When GaAl2N3 in Cmc21 is calculated with DFT (r2SCAN), the shear modulus is 126 GPa and the Young's modulus is 314 GPa.
We ran r2SCAN+rVV10 on amorphous 40.8Ta2O5–40.8SiO2–18.3ZrO2 (mol%) (remark: a learned potential made the glass) and found that its density is 5.858 g/cm³, its Young's modulus is 89.554 GPa, its mean coordination of the cations is 5.167, its mean bond length is 1.898 Å and its formation energy is -3.069 eV/atom.
When Sn4PbMgSe6 in P2/m is calculated with DFT (PBEsol), the mean distance from Se to its 6 nearest neighbours is 2.959 Å.
When germanium ditelluride in I-42d (for T = 600 K) is calculated with r2SCAN+rVV10, the cubic forces at classical thermal displacements percent of harmonic is 27, the four phonon percent of heat carrying phonons scattering is 21 and the tunnelling percent of conductivity is 14.
We ran rMS-RPBEl on RuPdBaSi2 in I-4m2 and found that its density of states within about 0.4 eV of the Fermi level is 0.331 states/eV per atom.
When the point defect V_Al^{×} in AlGa5Ti4 in P4/m (Al-rich growth conditions) is calculated with DFT (r2SCAN), the unrelaxed formation energy is 2.54 eV and the change of net moment is 0.0 μB.
We ran rev-vdW-DF2 on PtNb2 in P4/nmm and found that its lowest optical phonon at the zone centre (negative if imaginary) is 72.68 cm⁻¹.
When the point defect Pb_Bi in Bi2S6O21 in P-1 (most favourable growth environment for this defect, position 2i, (x, y, z) = (0.09, 0.09, 0.27)) is calculated with r2SCAN+rVV10 with HSE06 band edges (remark: further charges may be stable), the formation energy with Fermi level in mid gap is -0.29 eV.
When Al3GaAsSb3 in R3m ([1-100] axis strained uniaxially by -3%) is calculated with DFT (r2SCAN), the mean transverse strain is 0.743 %.
We ran r2SCAN, from the optical spectrum on Ir5V in Cmmm and found that its plasma energy of the free electrons is 5.89 eV.
When potassium oxopentachlororhenate(V) in Pnma is calculated with hybrid DFT (HSE06), the theoretical least direct gap is 2.27 eV, the theoretical band gap with spin-orbit coupling is 2.25 eV and the theoretical least direct gap with spin-orbit coupling is 2.25 eV.
We ran r2SCAN+rVV10 on VAg3Se4 in P-43m and found that its mean phonon frequency (Ag) is 93 cm-1, its mean phonon frequency (V) is 265 cm-1 and its mean phonon frequency (Se) is 155 cm-1.